{"formula": "trigonal Ag2TiNbS4", "sg": "P3", "xc": "r2SCAN+rVV10", "volume of the conventional unit cell (Z = 9) [Å³]": 1336, "volume per atom [Å³]": 18.55}
{"formula": "InAlO2", "sg": "Pbca", "xc": "r²SCAN", "unit-cell volume [Å³]": 980.5, "number of formula units Z": 16}
{"formula": "trigonal In6P3AsSb2", "sg": "P3m1", "xc": "PBEsol", "volume of the unit cell [Å³]": 345.5, "number of atoms in the cell": 12}
{"formula": "triclinic Cd3Hg3S4Se2", "sg": "P1", "xc": "HSE06", "unit cell volume [Å³]": 323.3, "number of formula units Z": 1, "volume per atom [Å³]": 26.94}
{"formula": "orthorhombic NbWMo2Si2Ge6", "sg": "Imm2", "xc": "SevenNet-l3i5 (machine-learned potential)", "unit cell volume [Å³]": 363.2, "number of atoms in the cell": 24}
{"formula": "Ba2ScSnSe5", "sg": "Cmc21", "xc": "r2SCAN+rVV10", "unit cell volume [Å³]": 1042, "number of atoms in the cell": 36, "volume per atom [Å³]": 28.95}
{"formula": "tetragonal Zr6WPd", "sg": "I4/mmm", "xc": "mBEEF", "unit cell volume [Å³]": 327.5, "number of formula units Z": 2}
{"formula": "triclinic BiI2Br", "sg": "P1", "xc": "r2SCAN+D3(BJ)", "volume of the unit cell [Å³]": 330.0, "number of atoms in the cell": 8}
{"formula": "rhombohedral AlCu", "sg": "R-3m", "xc": "EAM (force field)", "remark": "doubtful: it relaxed to a cell whose proportions differ from the given one's by over 8%", "unit-cell volume (hexagonal axes) [Å³]": 86.50, "number of atoms in the cell": 6, "volume per atom [Å³]": 14.42}
{"formula": "tetragonal W3GeSi5", "sg": "I4mm", "xc": "PBEsol", "cell volume V (18 atoms) [Å³]": 245.5}
{"formula": "tetragonal CaYPS", "sg": "P4/mmm", "xc": "PBEsol", "unit cell volume [Å³]": 88.63, "number of atoms in the cell": 4}
{"formula": "orthorhombic Fr3RuH7", "sg": "Fmm2", "xc": "r²SCAN", "unit cell volume (44 atoms) [Å³]": 830.7, "volume per atom [Å³]": 18.88}